{"compound": "In4ScAlAs2N4", "space_group": "P3m1", "method": "PBEsol", "volume of the unit cell [Å³]": 213.5, "number of formula units Z": 1}
{"compound": "m-hafnium oxide", "method": "r²SCAN", "unit cell volume [Å³]": 138.4, "number of formula units Z": 4, "volume per atom [Å³]": 11.53}